DFT results

At the GGA-PBEsol level, Mo6TiV (P4/mmm) shows a unit cell volume of 119.7 Å³ and a number of atoms in the cell of 8.